Calculated properties

Crystal; Space group; Functional; Result
HfWC2; R-3m; r2SCAN meta-GGA; "unit-cell volume (hexagonal axes, 12 atoms) 135.0 Å³; volume per atom 11.25 Å³"
CaPbC2O6; R-3; r2SCAN meta-GGA; "unit-cell volume (hexagonal axes) 400.6 Å³; number of formula units Z 3"
ordered GaSb0.75P0.25; P-43m; optB88-vdW; "unit-cell volume 223.7 Å³; number of atoms in the cell 8"
TmZnAl; P63/mmc; r2SCAN meta-GGA; unit-cell volume (6 atoms) 118.2 Å³